MgCd2UO6 (magnesium cadmium uranium oxide) (P21/c, No. 14) was studied in r2SCAN meta-GGA, where its average Bader volume of Mg equals 4.7 Å³, its average Bader volume of Cd equals 14.2 Å³, its average Bader volume of U equals 13.7 Å³ and its average Bader volume of O equals 13.0 Å³. Ge2La6NiS14 (P3, No. 143) was studied in r2SCAN meta-GGA, where its average Bader volume of La equals 20.7 Å³, its average Bader volume of Ni equals 11.5 Å³, its average Bader volume of Ge equals 12.1 Å³ and its average Bader volume of S equals 27.2 Å³. Within r2SCAN meta-GGA, As4Hf2Ni2Rh2Zr (Pm, No. 6) is found to have an average Bader volume of Hf of 13.6 Å³, an average Bader volume of Zr of 13.3 Å³, an average Bader volume of Ni of 12.9 Å³, an average Bader volume of Rh of 18.3 Å³ and an average Bader volume of As of 20.0 Å³. Within r2SCAN+U, La3TiO6 (lanthanum titanium oxide) (Cmc21, No. 36) is found to have an average Bader volume of La of 19.0 Å³, an average Bader volume of Ti of 10.6 Å³ and an average Bader volume of O of 15.7 Å³. La4PdC (lanthanum palladium carbide) (C2/c, No. 15) was studied in r2SCAN meta-GGA, where its average Bader volume of La equals 29.9 Å³, its average Bader volume of Pd equals 35.5 Å³ and its average Bader volume of C equals 18.6 Å³. Within r2SCAN meta-GGA, Nb6WPt intermetallic (I4/mmm, No. 139) is found to have an average Bader volume of Nb of 16.1 Å³, an average Bader volume of W of 19.9 Å³ and an average Bader volume of Pt of 22.0 Å³. TaNiRhPt intermetallic (I-4m2, No. 119) was studied in r2SCAN meta-GGA, where its average Bader volume of Ta equals 12.1 Å³, its average Bader volume of Ni equals 11.3 Å³, its average Bader volume of Rh equals 15.4 Å³ and its average Bader volume of Pt equals 17.8 Å³. LaScMg6 intermetallic (P4/mmm, No. 123) was studied in r2SCAN meta-GGA, where its average Bader volume of La equals 30.9 Å³, its average Bader volume of Sc equals 21.7 Å³ and its average Bader volume of Mg equals 25.3 Å³.